DFT results

[r2SCAN+U] NiAlCrO4 (#76): effective density of states at the valence band edge at 300 K = 1.2e+21 cm^-3, energy separation to the next valence band of the same spin = 0.00 eV, energy separation between the spin-up and spin-down valence-band maxima = 0.71 eV
[DD-RSH-CAM] ZnSnF6 (#148), (0001) in-plane biaxial strain of +3%, no out-of-plane cell relaxation: calculated band gap = 10.80 eV
[r2SCANh] K5Li3Ti8O8(AsO4)8 (#1): calculated lowest direct bandgap = 4.61 eV, calculated fundamental gap including spin–orbit effects = 4.61 eV, density = 3.32 g cm⁻³, formation energy with respect to competing phases = 15 meV/atom
[DFT-r2SCAN] β-MnS: stiffness coefficient c11 = 74.8 GPa, stiffness coefficient c12 = 52.4 GPa, stiffness coefficient c44 = 25.0 GPa
[PBEsol, with HSE06's band energies] AgAl3As2Se2 (#115): momentum relaxation time τm for holes = 34 fs, hole mobility μh along the tetragonal, trigonal or hexagonal c axis = 50 cm²/Vs, full-matrix-element hole mobility along the axis where it is largest = 63 cm²/Vs, p-type Seebeck coefficient magnitude predicted by that model for 10¹⁸ carriers/cm³ = 460 uV/K, density of states effective mass m*d of holes from HSE06 bands = 0.84 mₑ, basal-plane electron mobility (tetragonal, trigonal or hexagonal crystal) = 940 cm²/Vs
[r2SCAN+rVV10 shifted to the HSE06 gap] Tl5USe5 (C2/m): calculated offset of the absorption onset above the band gap = 0.09 eV, threshold energy for direct absorption of 10 per micrometer = 1.82 eV, 589 nm absorption coefficient due to k-conserving transitions = 15 per μm, limiting efficiency of a 0.5-micrometre-thick solar cell based on the direct absorption spectrum = 28.2 %
[r2SCAN+rVV10] CrTeSe4 (#10), T/K = 300 (remark: metallic, and in good metals electrons carry most of the heat; the lattice part leaves out scattering by electrons, so may be too high): lattice contribution to the thermal conductivity = 8.3 W/mK, lattice thermal conductivity κ_pure of isotopically pure material = 8.5 W/mK, lattice thermal conductivity at a grain size of 100 nm = 5.1 W/mK, phonon thermal diffusivity = 5.0 mm²/s, heat capacity at constant volume (Cv) = 1.65 MJ/(m³ K), anharmonic linewidth/frequency (heat-capacity-weighted, %) = 0.91
[r2SCAN+rVV10 with HSE06 band edges] Al4SnSe7 (#7), Se-site N (N_Se), 2a site at x = 0.21, y = 0.24, z = 0.93, growth conditions giving the lowest defect formation energy (remark: further charges may be stable): E_form at the VBM (q = 0) = 2.21 eV, E_form at the VBM (q = -1) = 2.81 eV
[DFT-r2SCAN] Fe5Rh6Ge (P2/m): Fe 3d electron count per atom (filled states) = 6.4, DOS-weighted average of E − EF over occupied Fe 3d states = -3.87 eV, Rh 4d electron count per atom (filled states) = 8.4, DOS-weighted average of E − EF over occupied Rh 4d states = -3.15 eV, Ge 4s electron count per atom (filled states) = 1.4, DOS-weighted average of E − EF over occupied Ge 4s states = -10.10 eV
[DFT-r2SCAN] V3PtC (#221): interband contribution to ε2 at 3 eV = 21, interband contribution to ε2 at 5 eV = 10
[DFT-r2SCAN] Zr3PdPt2ZnIn2 (#38): shear modulus G = 64.7 GPa, elastic modulus (E) = 169 GPa, Poisson's ratio (μ) = 0.31, density = 10.5 g cm⁻³, B = 144 GPa, A^U = 0.27
[DFT-r2SCAN] Ba2GaF8 (P-1): Ba 5d projected DOS at the Fermi level (states/eV per Ba atom) = 0.025, Ga 4s projected DOS at the Fermi level (states/eV per Ga atom) = 0.003, Ga 4p projected DOS at the Fermi level (states/eV per Ga atom) = 0.007, F 2p projected DOS at the Fermi level (states/eV per F atom) = 0.81